Simulation summary

formula & symmetry & case & theory & remark & result \\
\hline
anatase O₂Ti & I4₁/amd, tetragonal & substitutional Ta on the Ti site (Ta_Ti) & r2SCAN with HSE06 band edges & further charges may be stable & charge-state transition level (1+/0) under the CBM 0.00 eV \\
10H-CSi & P3m1, trigonal & vacancy on the C sublattice (V_C), site 1a: 0 0 0.48 & r2SCAN with HSE06 band edges & - & charge-state transition level (1−/2−) under the CBM 0.03 eV \\